formula; symmetry; theory; auxiliary-field QMC bulk modulus B [GPa]; equilibrium volume V0 from auxiliary-field QMC [Å^3/atom]; AFQMC volume correction [%]
CuGa3P2Se2; P-4m2; AFQMC on the volume (with the RPA's size correction); 79.8; 20.78; -1.1